DFT results

V4SnGeC2 in P-6m2, 119Sn Mössbauer spectrum by r2SCAN meta-GGA -> chemical isomer shift of tin relative to SnO₂ or CaSnO₃ 1.96 mm/s, nuclear quadrupole splitting of Sn 2.18 mm/s, electric field gradient (EFG) Vzz at tin nuclei -26.3 ×10²¹ V/m², EFG asymmetry parameter η at the Sn site 0.00